DFT results

## germanium diselenide [Ibam]
r²SCAN+rVV10 results
remark: without LO-TO splitting
highest zone-center phonon: 329 cm-1

## TiRuAl [P$\bar{6}$2m]
GGA-PBEsol results
remark: without LO-TO splitting
highest zone-center phonon: 383 cm-1

## ZnAl$_2$SnN$_4$ [I$\bar{4}$]
r²SCAN results
remark: without LO-TO splitting
highest zone-center phonon: 714 cm-1

## BaMgYWO$_6$ [Cm]
GGA-PBEsol results
remark: without LO-TO splitting
highest zone-center phonon: 764 cm-1

## Cd5Hg2Te7 [R3m]
PET-OMat-S (machine-learned potential) results
remark: without LO-TO splitting
highest zone-center phonon: 145 cm-1

## hexalithium uranate [R$\bar{3}$m], +3% strain applied along the [1$\bar{1}$00] axis
GGA-PBEsol results
remark: without LO-TO splitting
highest zone-center phonon: 702 cm-1

## PbTi$_2$SnO$_6$ [Amm2], under biaxial strain of +2.4% in the (001) plane
r²SCAN results
remark: without LO-TO splitting
highest zone-center phonon: 838 cm-1

## Tl$_6$Si$_5$ [R$\bar{3}$c]
GGA-PBEsol results
remark: without LO-TO splitting
highest zone-center phonon: 409 cm-1

## ZrMoSi$_2$C$_4$ [P3m1]
MACE-MPA-0 (machine-learned potential) results
remark: doubtful: it relaxed to a cell whose proportions differ from the given one's by over 8%; without LO-TO splitting
highest zone-center phonon: 697 cm-1

## V$_2$MoCu [Fm$\bar{3}$m]
r²SCAN results
remark: without LO-TO splitting
highest zone-center phonon: 259 cm-1

## ternary skutterudite Ge3Ir2S3 [R-3]
r²SCAN results
remark: without LO-TO splitting
highest zone-center phonon: 384 cm-1

## CsNbSBr$_4$ [C2]
r²SCAN results
remark: without LO-TO splitting
highest zone-center phonon: 528 cm-1